r2SCAN run on YPd₅Au₂ (#55) finished: mean Bader charge on yttrium atoms = 1.77 e, mean Bader charge on palladium atoms = -0.19 e, mean Bader charge on gold atoms = -0.41 e
r2SCAN+rVV10 run on C₁₆H₈Br₂F₄N₂ (#2) finished: mean Bader charge on carbon atoms = 0.28 e, mean Bader charge on hydrogen atoms = 0.08 e, mean Bader charge on nitrogen atoms = -1.29 e, mean Bader charge on bromine atoms = 0.06 e, mean Bader charge on fluorine atoms = -0.68 e
r2SCAN+U run on FeSnF₄ (#2) finished: mean Bader charge on iron atoms = 1.61 e, mean Bader charge on tin atoms = 1.63 e, mean Bader charge on fluorine atoms = -0.81 e
r2SCAN run on Mg₃CuSn (#51) finished: mean Bader charge on magnesium atoms = 1.44 e, mean Bader charge on copper atoms = -2.54 e, mean Bader charge on tin atoms = -1.77 e
r2SCAN+U+rVV10 run on TlCuMnCl₅ (#15) finished: mean Bader charge on thallium atoms = 0.78 e, mean Bader charge on copper atoms = 0.97 e, mean Bader charge on manganese atoms = 1.49 e, mean Bader charge on chlorine atoms = -0.65 e
r2SCAN run on LiScCr₂O₈ (#119) finished: mean Bader charge on lithium atoms = 0.93 e, mean Bader charge on scandium atoms = 2.18 e, mean Bader charge on chromium atoms = 2.20 e, mean Bader charge on oxygen atoms = -0.94 e
r2SCAN run on SrAuGa₂Ge (#44) finished: mean Bader charge on strontium atoms = 1.42 e, mean Bader charge on gold atoms = -1.13 e, mean Bader charge on gallium atoms = -0.02 e, mean Bader charge on germanium atoms = -0.26 e
r2SCAN run on NbSiO₄ (#141) finished: mean Bader charge on niobium atoms = 2.59 e, mean Bader charge on silicon atoms = 3.32 e, mean Bader charge on oxygen atoms = -1.48 e
r2SCAN run on CaCeO2Te (I4mm) finished: mean Bader charge on calcium atoms = 1.55 e, mean Bader charge on cerium atoms = 2.16 e, mean Bader charge on oxygen atoms = -1.28 e, mean Bader charge on tellurium atoms = -1.15 e
r2SCAN+rVV10 run on Ag6Br5Cl (P3m1) finished: mean Bader charge on silver atoms = 0.46 e, mean Bader charge on bromine atoms = -0.44 e, mean Bader charge on chlorine atoms = -0.56 e
r2SCAN run on Rb₃MoN₃ (#63) finished: mean Bader charge on rubidium atoms = 0.78 e, mean Bader charge on molybdenum atoms = 2.11 e, mean Bader charge on nitrogen atoms = -1.49 e
r2SCAN run on MnSc₃Se₆ (#148) finished: mean Bader charge on manganese atoms = 1.21 e, mean Bader charge on scandium atoms = 1.80 e, mean Bader charge on selenium atoms = -1.10 e
r2SCAN run on YNb(PO₄)₂(SO₄) (#9) finished: mean Bader charge on yttrium atoms = 2.39 e, mean Bader charge on niobium atoms = 2.99 e, mean Bader charge on phosphorus atoms = 3.90 e, mean Bader charge on sulfur atoms = 4.16 e, mean Bader charge on oxygen atoms = -1.45 e
r2SCAN run on Ir₂MoGa (#123) finished: mean Bader charge on iridium atoms = -0.88 e, mean Bader charge on molybdenum atoms = 0.97 e, mean Bader charge on gallium atoms = 0.78 e
r2SCAN run on SrPt₃ZnB (#191) finished: mean Bader charge on strontium atoms = 1.43 e, mean Bader charge on platinum atoms = -0.70 e, mean Bader charge on zinc atoms = 0.37 e, mean Bader charge on boron atoms = 0.30 e
r2SCAN+rVV10 run on Rb₃La₂BiTe₆ (#12) finished: mean Bader charge on rubidium atoms = 0.78 e, mean Bader charge on lanthanum atoms = 1.76 e, mean Bader charge on bismuth atoms = 0.92 e, mean Bader charge on tellurium atoms = -1.13 e